TM gives a Ge substitutional on C in Ti3C2Si MAX phase (substituted fraction x = 1/16) a D(E) averaged from about 0.4 eV below to about 0.4 eV above EF of 0.322 states/eV per atom.
r²SCAN+rVV10 gives RbNbOBr2Cl2 (C2) a theoretical Eg (1L) of 2.36 eV.
DFT-r2SCAN gives AmReH9 (P63/mmc) a me* of 0.78 m_0.
DFT-HSE06 predicts that LaCrReO6 (P-31c) has a size of the largest magnetic moment inside any chromium atomic sphere of 2.42 μ_B and a size of the largest magnetic moment inside any rhenium atomic sphere of 0.43 μ_B.